Crystal & Space group & Theory & Calculated E$_{g}$ [eV] \\
\hline
InSnBi & I4mm & hybrid DFT (HSE06) & 0.00 \\
Cs2 Ge1 Hg1 Se4 & No. 82 & hybrid DFT (HSE06) & 1.88 \\